Computed values

InCu2Sn (P-6m2); r²SCAN; DOS within ~0.2 eV of E_F 0.319 states/eV per atom; mean Fermi velocity ⟨v_F⟩ 11.22 10⁵ m/s
TlAsF6 (thallium hexafluoroarsenate) (R-3), gap: HSE06, wavelength: 589, thickness: 500; an independent-particle absorption spectrum (r2SCAN, shifted to HSE06's gap); computed absorption onset relative to the band gap 0.12 eV; polarization-dependent absorption edge shift 0.00 eV; α(589 nm) 0.00 per μm; maximum theoretical power conversion efficiency (PCE) of a solar absorber layer 500 nm thick 0.0 %; n(589 nm) 1.59; refractive-index anisotropy at 589 nm 0.010
NaHSe (sodium hydrogen selenide) (Cc); an optimally tuned hybrid (PBE-based); tuned short-range Hartree–Fock exchange fraction 53.7 %; mean-square spread of the Wannier orbital chosen for optimal tuning 2.13 Å²
B2 AuMg; PBEsol; stiffness matrix element C44 59.05 GPa; Poisson's ratio ν_H in the Hill approximation 0.341; aggregate compressional wave velocity V_P 3.612 km/s; S-wave velocity of the polycrystalline material 1.776 km/s; Debye temperature from elastic wave velocities 229.9 K